Simulation summary

Formula & Space group & Functional & ⟨ε$_{static}$⟩ & Average polar optical phonon (POP) energy [meV] & Mean phonon energy [meV] \\
\hline
Al$_{11}$O$_{15}$N & P1, No. 1 & DFT (r2SCAN) & 8.7 & 102 & 62 \\
Ag$_{3}$AuSe$_{2}$ & I4$_{1}$32, No. 214 & DFT (r2SCAN) & 22.1 & 14 & 11 \\